[r2SCAN, with a core hole] TaHfSe4 (P2/m), element: Se: average Se 3d5/2 binding energy (core-hole method) = 53.68 eV, range of Se 3d5/2 core-level binding energies across sites = 0.47 eV
[r2SCAN+rVV10] AuSr2As (R-3m): electron DOS mass m_de = 0.57 m₀, effective DOS N_c (T = 300 K) = 1.1e+19 cm^-3, splitting between the lowest and second-lowest conduction bands = 1.29 eV, valence-band hole effective mass = 0.90 m₀, m*_DOS,h = 1.0 m₀, effective valence band density of states (300 K) = 2.6e+19 cm^-3
[r2SCAN+rVV10 shifted to the HSE06 gap] C10H14N3NaO5S (P-1): long-wavelength refractive index = 1.84, high-frequency dielectric constant = 3.38, refractive index at a wavelength of 589 nm = 1.94, long-wavelength birefringence = 0.600, double refraction for 589 nm light = 0.787, lowest photon energy with direct absorption coefficient α_dir ≥ 1 μm⁻¹ = 3.51 eV
[r2SCAN] Os2GdCP (Cmcm), gadolinium-155 Mössbauer spectra: isomer shift δ at the Gd site referred to a source embedded in SmPd3 = 0.63 mm/s, e²qQ for Gd = 3.06 mm/s, zz component of the Gd electric-field-gradient tensor in its principal axis system = 6.95 ×10²¹ V/m², EFG asymmetry parameter η at the Gd site = 0.01